DFT results

r2SCAN predicts that tetragonal AlZn₂Rh₄Zr (P4/mmm, tetragonal) has a nearest-neighbour Rh–Al distance of 2.60 Å, a nearest-neighbour Rh–Zn distance of 2.60 Å and a nearest-neighbour Zr–Rh distance of 2.70 Å.